According to r2SCAN+U, Cu3K2Ge5O14 (space group P-1, no. 2) has a net magnetic moment per formula unit of 0.00 μB.
According to r2SCAN+rVV10, BaNiAs (space group P-6m2) has a net magnetic moment per formula unit of 0.00 μB.
At the r2SCAN+rVV10 level, Co4K2As2Cl (space group Cmmm, no. 65) (remark: the magnetic order is undecided) shows a net magnetic moment per formula unit of 5.71 μB.
At the r²SCAN level, Na2Ga2ThSi3O12 (space group I41/acd) shows a net magnetic moment per formula unit of 0.00 μB.
According to r²SCAN, Pd3C2 (space group P-1) (remark: the magnetic order is undecided) has a net magnetic moment per formula unit of 1.29 μB.
At the r²SCAN level, GdB3O6 (space group P21/c, no. 14) shows a net magnetic moment per formula unit of 0.00 μB.
At the r²SCAN level, SnMo2Ti (space group I4/mmm, no. 139) shows a net magnetic moment per formula unit of 0.00 μB.
According to GGA-PBEsol, GaIn3Ir8Fe4 (space group Pm-3m, no. 221) (remark: another spin order may be lower) has a net magnetic moment per formula unit of 17.10 μB.